1. inverse perovskite Sr₃SnO: r2SCAN cell volume (Z = 1) 136.8 Å³
2. ScCrO₄ (I4₁/amd): r2SCAN+U conventional cell volume (Z = 4) 278.2 Å³